formula & space group & system & theory & remark & result & experimental value \\
\hline
InGaAlP₃ & No. 25 & - & GGA-PBEsol & - & computed smallest direct gap 1.415 eV & - \\
MnFe₅PtNi & No. 38 & - & GAM & - & net moment 2.4 μB per atom & - \\
SrB₂O(OH)₆·2H₂O & No. 2 & - & r²SCAN+rVV10 shifted to the HSE06 gap & - & refractive index at 589 nm (at 41° from c) 1.53; refractive index at 589 nm (at 13° from b) 1.54; refractive index at 589 nm (at 15° from a) 1.55 & - \\
Y₃Au₄Zn₂ & No. 38 & (122)-oriented surface & r²SCAN & - & surface energy 1.2 J/m² & - \\
SrZrO₃(110) (Pm-3m)/TaRuSb(110) (F-43m) junction & - & - & r²SCAN+rVV10 & - & work of separation 2.51 J/m²; shortest distance across 1.90 Å; interface dipole -1.33 eV & - \\
Sn₃GeO₈ & No. 71 & - & r²SCAN+SOC & - & undoped Seebeck coefficient (a, 900 K) -874 μV/K; undoped Seebeck coefficient (b, 900 K) -765 μV/K; undoped Seebeck coefficient (c, 900 K) -767 μV/K & - \\
BaCuS₃ & No. 4 & (001)-oriented surface, outermost layer S, subsurface S and Ba & r²SCAN+rVV10 & - & outer atoms move out from slab middle (S) 0.01 Å & - \\
amorphous BTbO3 on GaAs & - & - & r²SCAN & a learned potential made the glass; this method failed its lab check & insulator density 5.478 g/cm³; insulator's optical permittivity 3.028 & - \\
I-42d AgAlS2(101) on I-42d CuInS2(101), fit 2 & - & - & r²SCAN+rVV10 & this method missed its lab check & valence offset (film less substrate) -1.01 eV; conduction offset (film less substrate) 1.16 eV & - \\
TaPtGe & No. 11 & - & HSE & - & lowest optical phonon at the zone centre (negative if imaginary) 67.69 cm⁻¹ & - \\
WTiMo2Te8 & Imm2 & - & r²SCAN+rVV10 & - & longest distance from Mo to its first shell of neighbours 2.736 Å & - \\
CsAlF₄·2H₂O & No. 15 & - & r²SCAN & - & isochoric specific heat at 298 K 0.666 J/(g K) & - \\
K₂S₅ & No. 19 & - & r²SCAN+rVV10 & - & bulk modulus 18 GPa & - \\
Li₂Ba₂SbP & No. 187 & - & r²SCAN+rVV10 & - & nearest neighbours (Li–P) 2.72 Å; nearest neighbours (Li–Sb) 2.72 Å; nearest neighbours (Ba–P) 3.44 Å & - \\
RhSnTe & No. 61 & - & r²SCAN & - & bulk modulus 104 GPa & - \\
Zn₂SeTe & No. 25 & neutral missing selenium atom (site 2 of 2), periodic cell with 24 atoms & RS-DDH & - & computed widest gap near the Fermi level 1.667 eV; computed gap between filled and empty levels 1.667 eV & undoped ZnSe0.5Te0.5 (alloy, F-43m): band gap 2.3 eV \\